{"compound": "LiZrO(PO4)", "space_group": "C2/c, monoclinic", "method": "HSE", "calculated minimum direct band gap [eV]": 6.21, "calculated band gap with SOC [eV]": 6.18}
{"compound": "Sr3ZnGe3Si2", "space_group": "P-62m, hexagonal", "method": "revTPSS", "electronic density of states near the Fermi level (within about 0.2 eV) [states/eV per atom]": 0.376}
{"compound": "CaGa2Sb2", "space_group": "R-3m, rhombohedral", "method": "r2SCAN+rVV10", "bulk modulus B [GPa]": 50}
{"compound": "R-3c Ga2O3(01-12) on F-43m BeS(110)", "method": "r2SCAN+rVV10 with HSE06 band edges", "valence band offset (Ga2O3 relative to BeS) [eV]": -2.42, "conduction band offset (Ga2O3 relative to BeS) [eV]": -1.86}
{"compound": "hollandite KCr4O8", "method": "r²SCAN", "local magnetic moment on Cr [μ_B]": 1.94}
{"compound": "VSe2", "space_group": "P63/mmc", "method": "r2SCAN+rVV10", "remark": "the magnetic order is undecided", "net spin moment [μ_B/atom]": 0.00}
{"compound": "Sr2ZnGe3", "space_group": "P63/mmc, hexagonal", "method": "r²SCAN", "reflectance at 450 nm [%]": 44, "reflectance at 550 nm [%]": 50, "reflectance at 633 nm [%]": 49, "reflectance at 650 nm [%]": 48}
{"compound": "orthorhombic Ag2SiO3(001)/cubic RbCl(100)", "method": "r2SCAN+rVV10 with HSE06 band edges", "valence band offset (Ag2SiO3 relative to RbCl) [eV]": 1.43, "conduction band offset (Ag2SiO3 relative to RbCl) [eV]": -2.85}